Calculated properties

| crystal | symmetry | case | experiment | method | incompressibility [GPa] |
|---|---|---|---|---|---|
| SrSn5Te6 | C2/m, No. 12 | - | - | GGA-PBEsol | 44 |
| LiCuBe6Al | I41md | - | - | r²SCAN | 111 |
| cubic potassium tantalate | - | - | bulk modulus 235 GPa (cubic perovskite, adiabatic) | DFT-LDA | 218 |
| RuNiCuAl3 | P4mm, No. 99 | - | - | GGA-PBEsol | 168 |
| VRh2Pt6 | C2/m, No. 12 | - | - | r²SCAN | 253 |
| AgMgGaTe3 | Cc, No. 9 | - | - | r²SCAN | 42 |
| B3CN3 | Cc, No. 9 | - | - | r²SCAN | 130 |
| NbIr2Al5 | I4/mmm, No. 139 | cell parameters taken from NbNi2Al5 | - | MACE-MPA-0 (machine-learned potential) | 244 |